Calculated properties

crystal, method, remark, result
CoZn13, r²SCAN, -, relative volume change upon formation from the pure elements -2.44 %; enthalpy of formation -65.9 kJ/mol; signed distance to the convex hull of competing phases (negative if stable) -22 kJ/mol; modulus of elasticity 124 GPa; bulk modulus 103 GPa; shear modulus of elasticity 47 GPa
FeSn with Cu on 4 of 12 Fe sites, r²SCAN, it fails the test of stability, relative volume change upon formation from the pure elements -5.29 %; enthalpy of formation 0.0440 eV/atom; signed distance to the convex hull of competing phases (negative if stable) 0.0613 eV/atom
Ni13In9 with 1/13 of the Ni sublattice occupied by Co and 1/9 of the In sublattice by Pb, r²SCAN, -, relative volume change upon formation from the pure elements -14.49 %; enthalpy of formation -0.0694 eV/atom; signed distance to the convex hull of competing phases (negative if stable) 0.0923 eV/atom
Cu3Sn with 4/10 substitution of Sn atoms by Bi, r²SCAN, it fails the test of stability, relative volume change upon formation from the pure elements -9.53 %; enthalpy of formation 0.0765 eV/atom; signed distance to the convex hull of competing phases (negative if stable) 0.092 eV/atom